[DFT-r2SCAN] SrRh₂Ge₂ in I4/mmm, no. 139: free-carrier plasma frequency = 4.1 eV, ⟨v_F²⟩^(1/2) = 0.68 ×10⁶ m/s, ω_log = 15 meV, λ-weighted rms phonon frequency √⟨ω²⟩ = 18 meV, Eliashberg function moment 2∫ω α²F(ω) dω = 71 meV², median phonon energy weighted by α²F(ω)/ω = 15 meV
[r²SCAN+rVV10] Ir(111) coating on ZnF₂(110) (remark: this method failed a lab check: a work of adhesion's change between two substrates): interfacial cleavage energy = 0.72 J/m², work of adhesion W_ad (at most 2γ_metal) = 0.72 J/m², angle of contact = 139 °
[r²SCAN+rVV10] cubic CdS(110)/ScAlO₃(100): work of separation (WoS) = 0.69 J/m², minimum distance across the interface d_min = 2.18 Å, interface dipole Δ = 0.75 eV
[r²SCAN+rVV10] V₂C(110)/InGaP₂(100) [zincblende (110)] (remark: this method failed a lab check: work of separation): work of separation (WoS) = 4.02 J/m²
[DFT-PBEsol] Lu2Cu2S5 in P42/m: DOS near E_F (about ±0.4 eV) = 0.301 states/eV per atom
[DFT-r2SCAN] Fe2Pt8Au in C2/m: DOS(E_F) (with SOC) = 0.70 per eV per atom
[DFT-r2SCAN] Co6Zn2CN in P4/mmm: ⟨V_Bader⟩(Co) = 10.6 Å3, ⟨V_Bader⟩(Zn) = 11.9 Å3, ⟨V_Bader⟩(C) = 7.8 Å3, ⟨V_Bader⟩(N) = 7.7 Å3
[SevenNet-l3i5 (machine-learned potential)] Sc2InGa3N6 in Pm: G_VRH = 59.87 GPa, Young's modulus (Voigt–Reuss–Hill average) = 162.6 GPa, polycrystalline Poisson's ratio ν (Hill average) = 0.358, polycrystalline longitudinal elastic wave velocity v_l = 6.557 km/s, polycrystalline transverse sound velocity = 3.083 km/s, θ_D from the mean sound velocity = 465.4 K
[r²SCAN + SOC] Y2VGa6 in P-3m1: MAE/V = 0.13 MJ/m³, magnetocrystalline energy = 0.13 meV per magnetic atom
[r²SCAN+U] Sr₂CoScO₆ in C2/m, no. 12: PDOS(E_F) of strontium 4d orbitals per eV per atom of Sr = 0.026, PDOS(E_F) of cobalt 3d orbitals per eV per atom of Co = 0.18, PDOS(E_F) of scandium 3d orbitals per eV per atom of Sc = 0.007, PDOS(E_F) of oxygen 2p orbitals per eV per atom of O = 0.43
[DFT-r2SCAN] PdGa3 in Cmcm: spectral extent of optical hyperbolicity = 0.00 eV, avg. Im ε_inter for λ from 800 to 2500 nm = 46
[r²SCAN+U] Mg₂NiWO₆ in R3, no. 146: dE_g/dP = -6.5 meV/GPa, computed band gap volume deformation potential = 1.10 eV, computed logarithmic volume derivative of the minimum direct bandgap = 1.04 eV, d(log moment)/d(log volume) = 0.05, B = 169 GPa
[DFT-HSE06] ordered Mo₀.₅W₀.₅Ge₂ in Cmmm, no. 65, under 12 GPa pressure: DOS near E_F (about ±0.2 eV) = 0.069 states/eV per atom
[r²SCAN+U] FrCoTaO₂F₄ in C2, no. 5: avg. spin mag. moment per Co (own + induced) = 3 Bohr magnetons
[G₀W₀@r²SCAN] Li₂CaSiO₄ in I4̄2m, no. 121: computed minimum direct band gap (G0W0+SOC) = 9.10 eV, computed difference between the direct and fundamental band gaps (G0W0+SOC) = 0.48 eV
[DFT-HSE06] CoInSi in P2₁/m, no. 11: DOS near E_F (about ±0.2 eV) = 0.397 states/eV per atom
[r²SCAN+rVV10] La₃TaO₇(001)/perovskite CaSnO₃(001): work of separation (WoS) = 1.67 J/m², minimum distance across the interface d_min = 2.06 Å
[DFT-r2SCAN] Zr₅Pb₃As in P6₃/mcm, no. 193 (remark: metallic, and in good metals electrons carry most of the heat): bulk-to-shear modulus ratio = 1.64, P-wave velocity V_P = 4.55 km/s, shear wave velocity = 2.64 km/s, average acoustic velocity = 2.93 km/s, Θ_D = 310 K, minimum lattice thermal conductivity = 0.69 W/(m K)
[r²SCAN with hybrid band edges] 4H-SiC with a Pr₀.₆Zr₀.₄O₁.₀₃N₀.₄₄ overlayer (remark: a learned potential made the glass; 4f levels left out): valence band offset (VBO, barrier for holes) = 0.736 eV
[anisotropic Eliashberg theory in r²SCAN] Pd4Cu3H3 in I4mm, spin-orbit: if heavy: superconducting transition temperature from anisotropic Eliashberg theory in r2SCAN, including any correction for spin-orbit coupling = 0.9 K
[r²SCAN+rVV10] Cs₂MnU₂Te₆ in C2/m, no. 12: band center ε_5f − E_F of occupied U states = -0.82 eV, Te 5s orbital occupancy per atom = 1.7, band center ε_5s − E_F of occupied Te states = -10.74 eV, Te 5p orbital occupancy per atom = 4.6, band center ε_5p − E_F of occupied Te states = -2.25 eV
[r²SCAN+rVV10] ZnCN₃H₆I₃ in P1, no. 1: energy separation ΔE to the next valence band = 0.03 eV
[r²SCAN+rVV10] C₁₆H₄₀As₂N₂Se₆ in P1̄, no. 2: C 2p orbital occupancy per atom = 3.0, centre of gravity of the occupied C 2p states with respect to the top of the valence band = -5.95 eV, H 1s orbital occupancy per atom = 0.6, centre of gravity of the occupied H 1s states with respect to the top of the valence band = -5.91 eV, As 4s orbital occupancy per atom = 1.8, centre of gravity of the occupied As 4s states with respect to the top of the valence band = -10.17 eV
[DFT-r2SCAN] AlB in P3̄m1, no. 164: volume = 10.5 A^3/atom
[DFT-r2SCAN] Sc2Ni3Rh in R-3m: DOS at the Fermi level = 0.92 per eV per atom
[r²SCAN+rVV10] (NH₃OH)C₃H₂O₂N₉ in P1, no. 1: computed minimum direct band gap = 1.64 eV
[DFT-r2SCAN] Pd₃PtAs₂ in Cmc2₁, no. 36: As 4p orbital occupancy per atom = 3.4, band center ε_4p − E_F of occupied As states = -4.86 eV
[r²SCAN+rVV10] La₂RuC in Immm, no. 71: DOS at the Fermi level = 0.72 per eV per atom
[DFT-r2SCAN] LiBr·H2O in Cmcm (remark: without LO-TO splitting): highest optical phonon frequency at Γ = 3539 cm^-1
[PBEsol+DMFT] AgCu₂MnSe₄ in I4̄2m, no. 121, S replacing Se (S(Se)), 6.25% S doping: highest long-lived on-site d-electron moment in the paramagnetic (PM) phase = 2.774 Bohr magnetons, max. d-shell μ_inst = 3.171 Bohr magnetons
[optPBE-vdW] TiMnSe4 in C2/m: computed E_gap = 0.00 eV
[r²SCAN with HSE06 band edges] Na₄GeO₄ in P1̄, no. 2, Al replacing Ge (Al(Ge)) (remark: further charges may be stable): luminescence band width at 300 K for capture of an electron by the defect with charge 0 = 0.66 eV